Calculated properties

## Na8UO6 (R-3)
r2SCAN+rVV10 results
single-layer work function Φ: 2.80 eV
M<sub>tot</sub> (monolayer): 1.4 μB per formula unit
vertical distance between the top and bottom atoms of a layer: 4.70 Å
layer strain upon isolation from the bulk: 2.1 %
basal spacing of the crystal: 8.68 Å
shortest interlayer contact: 4.11 Å